First-principles data

compound & space group & system & theory & remark & result \\
\hline
Ga2AlN3 & Imm2 & Ga_i & r²SCAN with HSE06 band edges & - & zero-phonon energy for hole capture at a centre of charge +1 2.60 eV; lattice reorganization energy λ (h⁺ capture, initial q = +1) 0.97 eV; mean phonon energy of the q → q + 1 hole-capture transition with q = +1 55 meV; lower bound on the Huang–Rhys factor S for hole capture in charge state +1 17.7; classical barrier for nonradiative hole capture in charge state +1 0.68 eV; luminescence band maximum for radiative capture of a hole by the defect with charge +1 1.63 eV \\
gallium iodate (Ga(IO3)3) & P63 & Li_i & r²SCAN with HSE06 band edges & further charges may be stable & zero-phonon energy for hole capture at a centre of charge 0 3.54 eV; lattice reorganization energy λ (h⁺ capture, initial q = 0) 1.73 eV; mean phonon energy of the q → q + 1 hole-capture transition with q = 0 47 meV; lower bound on the Huang–Rhys factor S for hole capture in charge state 0 37.1; classical barrier for nonradiative hole capture in charge state 0 0.47 eV; luminescence band maximum for radiative capture of a hole by the defect with charge 0 1.81 eV \\
K8At5Br3 & R-3m & Br vacancy & r²SCAN+rVV10 with HSE06 band edges & further charges may be stable & zero-phonon energy for hole capture at a centre of charge 0 2.96 eV; lattice reorganization energy λ (h⁺ capture, initial q = 0) 0.43 eV; mean phonon energy of the q → q + 1 hole-capture transition with q = 0 14 meV; lower bound on the Huang–Rhys factor S for hole capture in charge state 0 29.4; classical barrier for nonradiative hole capture in charge state 0 3.76 eV; luminescence band maximum for radiative capture of a hole by the defect with charge 0 2.53 eV \\
ordered Ba0.25Sr0.75O & Cmmm & Sr_i & r²SCAN with HSE06 band edges & further charges may be stable & zero-phonon energy for hole capture at a centre of charge +1 3.69 eV; lattice reorganization energy λ (h⁺ capture, initial q = +1) 0.90 eV; mean phonon energy of the q → q + 1 hole-capture transition with q = +1 40 meV; lower bound on the Huang–Rhys factor S for hole capture in charge state +1 22.7; luminescence band maximum for radiative capture of a hole by the defect with charge +1 2.79 eV \\
sodium zinc phosphate (NaZnPO4) & P21/c & V_Zn & r²SCAN with HSE06 band edges & - & no-phonon line energy for electron trapping by the defect in charge state -1 3.23 eV; Franck-Condon shift dFC for capture of an electron by a center of charge -1 1.34 eV; average phonon energy for electron capture in charge state -1 77 meV; lower bound to the Huang-Rhys S factor for electron capture at a centre in charge state -1 17.3; classical ΔEb for nonradiative electron capture at charge -1 0.67 eV; free-to-bound emission peak (radiative electron capture, initial q = -1) 1.89 eV \\
Ba2WO3F4 & Cc & Pm on Ba's site, site 4a at 0 0.12 0 & r²SCAN with HSE06 band edges & further charges may be stable & zero-phonon energy for hole capture at a centre of charge 0 4.27 eV; lattice reorganization energy λ (h⁺ capture, initial q = 0) 1.05 eV; mean phonon energy of the q → q + 1 hole-capture transition with q = 0 80 meV; lower bound on the Huang–Rhys factor S for hole capture in charge state 0 13.1; classical barrier for nonradiative hole capture in charge state 0 2.45 eV; luminescence band maximum for radiative capture of a hole by the defect with charge 0 3.21 eV \\
MgGa2SiN4 & I-42m & Al on Si's site & r²SCAN with HSE06 band edges & - & no-phonon line energy for electron trapping by the defect in charge state 0 3.32 eV; Franck-Condon shift dFC for capture of an electron by a center of charge 0 0.60 eV; average phonon energy for electron capture in charge state 0 67 meV; lower bound to the Huang-Rhys S factor for electron capture at a centre in charge state 0 8.8; classical ΔEb for nonradiative electron capture at charge 0 3.10 eV; free-to-bound emission peak (radiative electron capture, initial q = 0) 2.72 eV \\
β-calcium metasilicate & P-1 & V_O, site 2i at 0.24 0.63 0.52 & r²SCAN with HSE06 band edges & - & zero-phonon energy for hole capture at a centre of charge +1 3.59 eV; classical barrier for nonradiative hole capture in charge state +1 0.00 eV \\
Be2Sn2As3P & C2 & Sb_Sn & r²SCAN with HSE06 band edges & - & zero-phonon energy for hole capture at a centre of charge 0 0.96 eV; lattice reorganization energy λ (h⁺ capture, initial q = 0) 0.18 eV; mean phonon energy of the q → q + 1 hole-capture transition with q = 0 28 meV; lower bound on the Huang–Rhys factor S for hole capture in charge state 0 6.4; classical barrier for nonradiative hole capture in charge state 0 0.84 eV; luminescence band maximum for radiative capture of a hole by the defect with charge 0 0.78 eV \\